crystal	space group	experiment	method	remark	result
intermetallic Ti$_{2}$Pd$_{2}$Pt$_{5}$	C2/m, No. 12	-	r2SCAN	-	distance to the convex hull 84 meV atom⁻¹; energy of cohesion 5.82 eV/atom; density of states at the Fermi energy 0.60 per eV per atom; unrenormalised electronic heat capacity coefficient 12.87 mJ/(mol K²); D$_{calc}$ 15.69 g/cm^3; formation energy per atom including spin-orbit coupling -0.695 eV/atom
intermetallic YPtZn$_{4}$	Cmcm, No. 63	-	r2SCAN	-	distance to the convex hull 101 meV atom⁻¹; energy of cohesion 3.10 eV/atom; density of states at the Fermi energy 0.45 per eV per atom; unrenormalised electronic heat capacity coefficient 6.30 mJ/(mol K²); D$_{calc}$ 8.65 g/cm^3; formation energy per atom including spin-orbit coupling -0.482 eV/atom
bismuth manganese selenide Bi$_{3}$MnSe$_{6}$	R3, No. 146	-	r2SCAN+rVV10	-	distance to the convex hull 100 meV atom⁻¹; energy of cohesion 3.16 eV/atom; density of states at the Fermi energy 0.32 per eV per atom; unrenormalised electronic heat capacity coefficient 7.5 mJ/(mol K²); D$_{calc}$ 6.87 g/cm^3; formation energy per atom including spin-orbit coupling -0.345 eV/atom
silver fluoride AgF	I4/mmm, No. 139	AgF (Fm-3m): cohesive energy = 571 kJ/mol (heats of formation), density = 7.076 g/cm³ (293 K)	r2SCAN	-	distance to the convex hull 61 meV atom⁻¹; energy of cohesion 2.97 eV/atom; density of states at the Fermi energy 0.11 per eV per atom; unrenormalised electronic heat capacity coefficient 0.54 mJ/(mol K²); D$_{calc}$ 6.83 g/cm^3
TiAmSi$_{3}$O$_{9}$	P-6c2, No. 188	-	r2SCAN+U	-	distance to the convex hull 39 meV atom⁻¹; density of states at the Fermi energy 0.32 per eV per atom; unrenormalised electronic heat capacity coefficient 10.6 mJ/(mol K²); D$_{calc}$ 4.79 g/cm^3; formation energy per atom including spin-orbit coupling -3.165 eV/atom
intermetallic CoNi$_{3}$Rh$_{2}$	C2/m, No. 12	-	r2SCAN	-	distance to the convex hull 48 meV atom⁻¹; energy of cohesion 4.89 eV/atom; density of states at the Fermi energy 1.01 per eV per atom; unrenormalised electronic heat capacity coefficient 14.34 mJ/(mol K²); D$_{calc}$ 10.22 g/cm^3
ordered CoSb$_{0.5}$P$_{0.5}$	Pmmn, No. 59	-	r2SCAN	-	distance to the convex hull 120 meV atom⁻¹; energy of cohesion 4.09 eV/atom; density of states at the Fermi energy 0.55 per eV per atom; unrenormalised electronic heat capacity coefficient 2.62 mJ/(mol K²); D$_{calc}$ 8.04 g/cm^3; formation energy per atom including spin-orbit coupling -0.238 eV/atom
lanthanum ruthenium platinum arsenide La$_{2}$RuPt$_{3}$As$_{4}$	P-4m2, No. 115	-	r2SCAN	-	distance to the convex hull 101 meV atom⁻¹; energy of cohesion 5.23 eV/atom; density of states at the Fermi energy 0.27 per eV per atom; unrenormalised electronic heat capacity coefficient 6.3 mJ/(mol K²); D$_{calc}$ 10.8 g/cm^3; formation energy per atom including spin-orbit coupling -0.946 eV/atom
intermetallic NiRh$_{6}$Ga$_{5}$	Immm, No. 71	-	r2SCAN	-	distance to the convex hull 0.0 meV atom⁻¹; energy of cohesion 4.94 eV/atom; density of states at the Fermi energy 0.26 per eV per atom; unrenormalised electronic heat capacity coefficient 7.3 mJ/(mol K²); D$_{calc}$ 10.64 g/cm^3
NiB4	R-3m	-	r2SCAN	-	distance to the convex hull 65 meV atom⁻¹; energy of cohesion 5.92 eV/atom; density of states at the Fermi energy 0.16 per eV per atom; unrenormalised electronic heat capacity coefficient 1.90 mJ/(mol K²); D$_{calc}$ 4.65 g/cm^3
Ag$_{2}$P$_{3}$O$_{9}$	P6$_{3}$/mcm, No. 193	-	r2SCAN	-	distance to the convex hull 3 meV atom⁻¹; energy of cohesion 4.73 eV/atom; density of states at the Fermi energy 0.21 per eV per atom; unrenormalised electronic heat capacity coefficient 7.0 mJ/(mol K²); D$_{calc}$ 4.07 g/cm^3
intermetallic YScIrPd	F-43m, No. 216	-	r2SCAN	-	distance to the convex hull 79 meV atom⁻¹; energy of cohesion 5.78 eV/atom; density of states at the Fermi energy 0.46 per eV per atom; unrenormalised electronic heat capacity coefficient 4.36 mJ/(mol K²); D$_{calc}$ 9.51 g/cm^3; formation energy per atom including spin-orbit coupling -0.928 eV/atom
Rh2Se3	P-31c	-	r2SCAN	-	distance to the convex hull 47 meV atom⁻¹; energy of cohesion 4.16 eV/atom; density of states at the Fermi energy 0.27 per eV per atom; unrenormalised electronic heat capacity coefficient 3.20 mJ/(mol K²); D$_{calc}$ 7.44 g/cm^3
Ca2ZnGa6	C2/m	-	r2SCAN	-	distance to the convex hull 113 meV atom⁻¹; energy of cohesion 2.87 eV/atom; density of states at the Fermi energy 0.32 per eV per atom; unrenormalised electronic heat capacity coefficient 6.66 mJ/(mol K²); D$_{calc}$ 5.31 g/cm^3
LaY3	P63/mmc	-	r2SCAN	-	distance to the convex hull 26 meV atom⁻¹; energy of cohesion 4.05 eV/atom; density of states at the Fermi energy 0.92 per eV per atom; unrenormalised electronic heat capacity coefficient 8.64 mJ/(mol K²); D$_{calc}$ 4.77 g/cm^3
intermetallic FeAl	Cmmm, No. 65	FeAl (Pm-3m): density = 5.56 g/cm³	r2SCAN	-	distance to the convex hull 16 meV atom⁻¹; energy of cohesion 4.36 eV/atom; density of states at the Fermi energy 0.32 per eV per atom; unrenormalised electronic heat capacity coefficient 1.48 mJ/(mol K²); D$_{calc}$ 5.39 g/cm^3
intermetallic UIrAl	P-62m, No. 189	-	r2SCAN	-	distance to the convex hull 0.0 meV atom⁻¹; energy of cohesion 6.20 eV/atom; density of states at the Fermi energy 0.60 per eV per atom; unrenormalised electronic heat capacity coefficient 4.23 mJ/(mol K²); D$_{calc}$ 13.34 g/cm^3; formation energy per atom including spin-orbit coupling -0.846 eV/atom
TaV3Ru6	P21/m	-	r2SCAN	-	distance to the convex hull 43 meV atom⁻¹; energy of cohesion 6.27 eV/atom; density of states at the Fermi energy 0.54 per eV per atom; unrenormalised electronic heat capacity coefficient 12.8 mJ/(mol K²); D$_{calc}$ 11.21 g/cm^3; formation energy per atom including spin-orbit coupling -0.293 eV/atom
intermetallic Zr$_{2}$Pd$_{2}$Sn	P4/mbm, No. 127	-	r2SCAN	-	distance to the convex hull 64 meV atom⁻¹; energy of cohesion 5.29 eV/atom; density of states at the Fermi energy 0.50 per eV per atom; unrenormalised electronic heat capacity coefficient 5.90 mJ/(mol K²); D$_{calc}$ 8.84 g/cm^3; formation energy per atom including spin-orbit coupling -0.724 eV/atom
V5Fe6Sn	Immm	-	r2SCAN	-	distance to the convex hull 118 meV atom⁻¹; energy of cohesion 4.57 eV/atom; density of states at the Fermi energy 0.70 per eV per atom; unrenormalised electronic heat capacity coefficient 19.9 mJ/(mol K²); D$_{calc}$ 7.44 g/cm^3; formation energy per atom including spin-orbit coupling -0.020 eV/atom
intermetallic Sr$_{2}$InBi$_{5}$	I4/mmm, No. 139	-	r2SCAN+rVV10	-	distance to the convex hull 57 meV atom⁻¹; energy of cohesion 2.91 eV/atom; density of states at the Fermi energy 0.57 per eV per atom; unrenormalised electronic heat capacity coefficient 10.80 mJ/(mol K²); D$_{calc}$ 8.90 g/cm^3; formation energy per atom including spin-orbit coupling -0.514 eV/atom
thulium tungsten carbide TmWC$_{2}$	Pnma, No. 62	-	r2SCAN	4f levels left out	distance to the convex hull 0.0 meV atom⁻¹; density of states at the Fermi energy 0.28 per eV per atom; unrenormalised electronic heat capacity coefficient 2.64 mJ/(mol K²); D$_{calc}$ 12.43 g/cm^3; formation energy per atom including spin-orbit coupling -0.433 eV/atom
Sc6MnGa2	P-62m	-	r2SCAN	-	distance to the convex hull 34 meV atom⁻¹; energy of cohesion 4.03 eV/atom; density of states at the Fermi energy 0.64 per eV per atom; unrenormalised electronic heat capacity coefficient 13.59 mJ/(mol K²); D$_{calc}$ 4.05 g/cm^3
intermetallic PdAu$_{2}$Sn$_{3}$	R-3c, No. 167	-	r2SCAN	-	distance to the convex hull 8 meV atom⁻¹; energy of cohesion 3.71 eV/atom; density of states at the Fermi energy 0.33 per eV per atom; unrenormalised electronic heat capacity coefficient 4.68 mJ/(mol K²); D$_{calc}$ 10.86 g/cm^3; formation energy per atom including spin-orbit coupling -0.262 eV/atom